Task: estimate the PBE result for TaMo3N4 (R-3m).
Answer: cell volume (hexagonal axes) 249.1 Å³ and number of formula units Z 3